PBE predicts that BN2Sb (R3m) has a unit cell volume (hexagonal axes, 12 atoms) of 131.4 Å³. HSE06 gives Ca4TaSbN6 (C2) a unit cell volume (24 atoms) of 375.0 Å³. LDA gives AgCuGa2SSeTe2 (P1) a unit cell volume of 192.8 Å³, a number of formula units Z of 1 and a volume per atom of 24.10 Å³. MACE-MPA-0 (machine-learned potential) predicts that HgNSbSi (P3m1) has a unit cell volume (Z = 1) of 87.67 Å³. r²SCAN gives Mg2Ni3PdAl2 (I4mm) a unit cell volume of 213.6 Å³ and a number of formula units Z of 2. HSE12s+SOC predicts that In4NiPd2 (R-3m) has a unit cell volume (hexagonal axes) of 424.7 Å³ and a number of formula units Z of 3. r²SCAN+U predicts that CrO4Sr2 (Immm) has a unit cell volume of 182.4 Å³, a number of formula units Z of 2 and a volume per atom of 13.03 Å³. r²SCAN+rVV10 predicts that AuLiSe (Cmme) has a unit cell volume (12 atoms) of 254.5 Å³.